Simulation summary

With r2SCAN, we obtain for Ba2Y2S5 in P21/m an atomic volume of 27 Å³/atom. With r2SCAN, we obtain for tetragonal hafnium tetrafluoride a K/μ of 1.79, a longitudinal wave speed c_L of 5.29 km s⁻¹, a transverse sound velocity of 2.99 km s⁻¹, a mean acoustic wave velocity of 3.33 km s⁻¹, a Debye temperature of 435 K and a minimum lattice contribution to the thermal conductivity of 1.2 W/m-K.